DFT results

Calculations on Pd(AsF6)Br (space group P1) with r2SCAN+rVV10 yield an interlayer d-spacing of the bulk of 4.19 Å and a nearest atom-pair distance across the interlayer gap of 2.69 Å.